We ran r2SCAN on trigonal Cr2 O9 Sc4 [No. 165] (temperature: 300) and found that its share of the heat-carrying phonons' scattering that is by four-phonon collisions at 300 K by the Boltzmann equation in r2SCAN is 3.1 % and its free path beyond which half of the heat is carried at 300 K by the Boltzmann equation in r2SCAN is 69.6 nm.
When tetragonal Ag1 Gd1 Te2 [No. 113] (temperature: 300, grain: 20) is calculated with r2SCAN, the share of the heat-carrying phonons' scattering that is by four-phonon collisions at 300 K by the Boltzmann equation in r2SCAN is 12.5 % and the free path beyond which half of the heat is carried at 300 K by the Boltzmann equation in r2SCAN is 24.7 nm.